Calculated properties

PET-OMat-S (machine-learned potential) gives Sn2Pb2Te3Se in I4/mmm a volume of the unit cell of 529.1 Å³ and a number of atoms in the cell of 16. SCAN gives Hf2InCuO6 in P4/mmm a volume of the unit cell (Z = 1) of 128.8 Å³. DFT-LDA gives AlNi in R-3m a volume of the unit cell (hexagonal axes) of 146.8 Å³ and a number of atoms in the cell of 12. r²SCAN gives Pd4Be3Al in P4/mmm a volume of the unit cell of 95.20 Å³ and a number of formula units Z of 1. MACE-MPA-0 (machine-learned potential) predicts that MgGeAl2In2Te8 in Cm has a volume of the unit cell (28 atoms) of 877.3 Å³. DFT-LDA gives Si2SSe3 in Cm a volume of the unit cell of 306.3 Å³ and a number of formula units Z of 2. HSEsol predicts that TiPo3O8 in Ia-3 has a volume of the unit cell (96 atoms) of 1235 Å³. revPBE predicts that chalcopyrite AlCuS2 has a volume of the unit cell (Z = 4) of 307.4 Å³.